Calculated properties

| compound | symmetry | case | expt. | method | remark | result |
|---|---|---|---|---|---|---|
| SnInTi$_{6}$ | Amm2, no. 38 | (001) facet, top layer In, then Ti | - | r2SCAN | - | work function 4.47 eV |
| CeClF$_{2}$ | Cmcm, no. 63 | - | - | r2SCAN+U | - | electron density of states mass 11 m_e; effective density of conduction states at 300 K 9.4e+20 per cm³; distance to the next conduction band of its spin 0.00 eV; distance to the conduction bottom of the other spin 0.89 eV; hole mass 42 m_e; hole density of states mass 20 m_e |
| UGaNaCl$_{6}$ | P$\bar{3}$1c, no. 163 | - | - | r2SCAN+U | - | hole mass (in the ab plane) 1.8 m_e; hole mass (along c) 16 m_e |
| gallium(III) telluride | Imm2, no. 44 | - | Ga2Te3 (zinc-blende, F-43m): Debye temperature = 245 K (polycrystal, from elastic constants, sound velocities) | vdW-DF-C09 | - | shear modulus (Hill average) 19.81 GPa; Young's modulus (Hill average) 50.74 GPa; Poisson's ratio (Hill average) 0.280; longitudinal speed of sound in a polycrystal 3.400 km/s; transverse speed of sound in a polycrystal 1.879 km/s; elastic Debye temperature 198.6 K |
| Tl3VSe4 | I-43m | - | - | LDA | - | volume 27.1 Å³ per atom |
| CaLa2Ni | Cmcm | - | - | r2SCAN | - | unscreened plasma energy of free electrons 2.80 eV; least unscreened plasma energy over polarisations 2.11 eV; lowest plasmon 10.77 eV; plasmonic quality −ε1/ε2 at 633 nm 0.14; sunlight absorbed by an opaque piece 42 %; daylight through a 10 nm film 27 % |
| C8H20Br2CoN4O4 | P21/c | - | - | r2SCAN+rVV10 | - | energy of formation -0.24 eV per atom |
| KHoC$_{2}$O$_{6}$ | C2/c, no. 15 | - | - | r2SCAN | - | density 4.19 g/cm³; energy above competing phases -49 meV/atom |
| YCuSe2 | P2/m | Cu vacancy | - | r2SCAN with HSE06 band edges | - | transition level above valence band (0/-1) 0.03 eV; transition level below conduction band (0/-1) 1.58 eV |
| glassy silicon boron aluminum oxide (B/(Si+B+Al) = 0.31, Al/(Si+B+Al) = 0.07) | - | - | - | r2SCAN+rVV10 | a learned potential made the glass; this method failed its lab check; its conductivities tend to be low | Allen-Feldman thermal conductivity at 300 K 0.804 W/(m K); thermal diffusivity at 300 K 0.478 mm²/s |
| In$_{4}$Pt$_{2}$Y$_{5}$ | Pbam, no. 55 | - | - | r2SCAN | - | states at the Fermi level 0.54 per eV per atom |
| AgPd$_{8}$ | I4/mmm, no. 139 | - | - | EAM (force field) | - | volume 14.9 Å³ per atom |